Computed values

crystal  symmetry  method  result
cubic CaF₆Zr  Fm3̄m  r²SCAN  volume of the unit cell 621.4 Å³; number of formula units Z 4
intermetallic MoFePt₄  C2/m  r²SCAN  unit cell volume (Z = 2) 177.7 Å³
intermetallic Pd₂Pb  Pnma  PET-MAD-S 1.6 (machine-learned potential)  unit cell volume (Z = 4) 217.0 Å³
tetragonal BaO₂  I4/mmm  r²SCAN  unit cell volume (Z = 2) 99.56 Å³
Tl₂Te₅ (thallium telluride)  I4/m  GGA-PBEsol  conventional cell volume (Z = 2) 469.5 Å³; volume per atom 33.54 Å³
CuAs2O4  P42/mbc  LAK  unit cell volume (Z = 4) 430.4 Å³
AsP₇  P3m1  HSE  volume of the conventional unit cell (Z = 1) 213.4 Å³
Al3Y3AgCuHg  P-6  r²SCAN  cell volume V (Z = 1) 187.7 Å³
intermetallic SrPtCd  Pnma  r²SCAN  volume of the unit cell (Z = 4) 291.2 Å³; volume per atom 24.27 Å³
MnNb₂O₆ (manganese niobium oxide)  R3  r2SCAN+U  unit-cell volume (hexagonal axes, 27 atoms) 341.6 Å³
BaCaFeO₆Sr  P4₂/mmc  GGA-PBEsol  unit-cell volume 264.2 Å³; number of atoms in the cell 20
intermetallic Pt₂AuAl  P4/mmm  GGA-PBEsol  volume of the unit cell 60.19 Å³; number of atoms in the cell 4